First-principles data

Crystal  Space group  Method  Remark  Result
BaAg2SiS4  I222  DFT (r2SCAN)  signs depend on the cell's orientation  second-harmonic coefficient (d14) -6.05 pm/V
SrCaSi2P4  I-4  DFT (r2SCAN)  signs depend on the cell's orientation  second-harmonic coefficient (d14) 23.9 pm/V; second-harmonic coefficient (d31) -5.45 pm/V
InAsO3  R3m  DFT (r2SCAN)  signs depend on the cell's orientation  second-harmonic coefficient (d33) 6.24 pm/V; second-harmonic coefficient (d22) 0.98 pm/V; second-harmonic coefficient (d31) -0.51 pm/V
InAlN2  I-42d  DFT (r2SCAN)  signs depend on the cell's orientation  second-harmonic coefficient (d14) 1.42 pm/V
KInP2S7  C2  DFT (r2SCAN)  signs depend on the cell's orientation  second-harmonic coefficient (d22) -9.58 pm/V; second-harmonic coefficient (d16) -6.17 pm/V; second-harmonic coefficient (d14) -5.86 pm/V; second-harmonic coefficient (d23) 1.51 pm/V
HPC-Bi2O3  -  DFT (r2SCAN)  signs depend on the cell's orientation  second-harmonic coefficient (d33) -30.8 pm/V; second-harmonic coefficient (d31) -1.82 pm/V
half-Heusler TiPtSn  F-43m  DFT (r2SCAN)  signs depend on the cell's orientation  second-harmonic coefficient (d14) 46.6 pm/V
BaAlGeH  P3m1  DFT (r2SCAN)  signs depend on the cell's orientation  second-harmonic coefficient (d33) 277 pm/V; second-harmonic coefficient (d31) 55.5 pm/V; second-harmonic coefficient (d22) 17.1 pm/V
V2O5  Fdd2  DFT (r2SCAN)  signs depend on the cell's orientation  second-harmonic coefficient (d32) 4.61 pm/V; second-harmonic coefficient (d33) 3.57 pm/V; second-harmonic coefficient (d31) 3.02 pm/V
Mg2AsN3  Cmc21  DFT (r2SCAN)  signs depend on the cell's orientation  second-harmonic coefficient (d31) -2.43 pm/V; second-harmonic coefficient (d32) -1.76 pm/V; second-harmonic coefficient (d33) 1.35 pm/V
TaRuAs  F-43m  DFT (r2SCAN)  signs depend on the cell's orientation  second-harmonic coefficient (d14) -33.2 pm/V
Y4AgBiS8  R3m  DFT (r2SCAN)  signs depend on the cell's orientation  second-harmonic coefficient (d22) 9.15 pm/V; second-harmonic coefficient (d31) -3.62 pm/V; second-harmonic coefficient (d33) 3.28 pm/V
La2CuSbS5  Ima2  DFT (r2SCAN)  signs depend on the cell's orientation  second-harmonic coefficient (d33) -15.8 pm/V; second-harmonic coefficient (d32) -10.5 pm/V; second-harmonic coefficient (d31) 9.98 pm/V
K3SbS4  I-43m  DFT (r2SCAN)  signs depend on the cell's orientation  second-harmonic coefficient (d14) 12.4 pm/V
BaGeB2S6  P1  DFT (r2SCAN)  signs depend on the cell's orientation  second-harmonic coefficient (d12) 5.05 pm/V; second-harmonic coefficient (d14) -3.25 pm/V; second-harmonic coefficient (d32) -1.34 pm/V; second-harmonic coefficient (d33) 0.60 pm/V